First-principles data

r²SCAN run on HfTi₂PtN (P4/mmm) finished: interband ε2 (3 eV) = 13, interband ε2 (5 eV) = 11
r²SCAN run on Mg5Ga4Bi (P4/mmm) finished: interband ε2 (0.5 eV) = 170, interband ε2 (0.75 eV) = 71, interband ε2 (1 eV) = 29, interband ε2 (1.25 eV) = 14, interband ε2 (1.5 eV) = 7.6, interband ε2 (2 eV) = 3.3
r²SCAN run on SmAgSi (P-62m) finished: interband ε2 (3 eV) = 18, interband ε2 (5 eV) = 7.1
r²SCAN run on ThAu₂Ge₂ (I4/mmm) finished: interband ε2 (0.5 eV) = 48, interband ε2 (0.75 eV) = 36, interband ε2 (1 eV) = 36, interband ε2 (1.25 eV) = 30, interband ε2 (1.5 eV) = 24, interband ε2 (2 eV) = 23
r²SCAN run on PdPtIn (P21/m) finished: interband ε2 (0.5 eV) = 38, interband ε2 (0.75 eV) = 18, interband ε2 (1 eV) = 16, interband ε2 (1.25 eV) = 16, interband ε2 (1.5 eV) = 18, interband ε2 (2 eV) = 13
r²SCAN run on Sc₅RuGa₂ (Pbam) finished: interband ε2 (0.5 eV) = 48, interband ε2 (0.75 eV) = 46, interband ε2 (1 eV) = 36, interband ε2 (1.25 eV) = 35, interband ε2 (1.5 eV) = 29, interband ε2 (2 eV) = 18
r²SCAN run on BaSrAuIn (Amm2) finished: interband ε2 (0.5 eV) = 48, interband ε2 (0.75 eV) = 33, interband ε2 (1 eV) = 22, interband ε2 (1.25 eV) = 15, interband ε2 (1.5 eV) = 16, interband ε2 (2 eV) = 7.9
r²SCAN run on LaHfAuAs₃ (P2₁/m) finished: interband ε2 (0.5 eV) = 33, interband ε2 (0.75 eV) = 24, interband ε2 (1 eV) = 14, interband ε2 (1.25 eV) = 9.5, interband ε2 (1.5 eV) = 9.4, interband ε2 (2 eV) = 13
r²SCAN run on La₂IrPd₃Si₄ (P-4m2) finished: interband ε2 (3 eV) = 8.9, interband ε2 (5 eV) = 7.8
r²SCAN run on Ti3MoN4 (Pm-3m) finished: interband ε2 (0.5 eV) = 71, interband ε2 (0.75 eV) = 34, interband ε2 (1 eV) = 23, interband ε2 (1.25 eV) = 18, interband ε2 (1.5 eV) = 9.8, interband ε2 (2 eV) = 5.2
r²SCAN run on Ti5MnGa2 (I4/mmm) finished: interband ε2 (0.5 eV) = 40, interband ε2 (0.75 eV) = 43, interband ε2 (1 eV) = 36, interband ε2 (1.25 eV) = 32, interband ε2 (1.5 eV) = 30, interband ε2 (2 eV) = 22
r²SCAN run on La₂Mg₄NiPd (Amm2) finished: interband ε2 (0.5 eV) = 62, interband ε2 (0.75 eV) = 44, interband ε2 (1 eV) = 32, interband ε2 (1.25 eV) = 26, interband ε2 (1.5 eV) = 26, interband ε2 (2 eV) = 23
r²SCAN run on Sc4PdSnO (Cmcm) finished: interband ε2 (3 eV) = 9.7, interband ε2 (5 eV) = 7.7
r²SCAN run on Ca₂MgAu₂Ga₃ (Cm) finished: interband ε2 (3 eV) = 14, interband ε2 (5 eV) = 4.6
r²SCAN run on Hf₄GaSnN₂ (P-6m2) finished: interband ε2 (0.5 eV) = 50, interband ε2 (0.75 eV) = 33, interband ε2 (1 eV) = 32, interband ε2 (1.25 eV) = 26, interband ε2 (1.5 eV) = 20, interband ε2 (2 eV) = 19
r2SCAN+U run on Li₂TiV₃O₈ (R-3m) finished: interband ε2 (0.5 eV) = 6.6, interband ε2 (0.75 eV) = 5.1, interband ε2 (1 eV) = 1.5, interband ε2 (1.25 eV) = 4.1, interband ε2 (1.5 eV) = 3.1, interband ε2 (2 eV) = 0.44